FeIr (space group Cm) / DFT-r2SCAN / energy above hull: 109 meV/atom / cohesive energy: 5.99 eV/atom / states at Fermi level: 0.72 per eV per atom / unenhanced Sommerfeld coefficient: 3.40 mJ/(mol K²) / density: 15.52 g/cm³ / formation energy with spin-orbit coupling: -0.091 eV/atom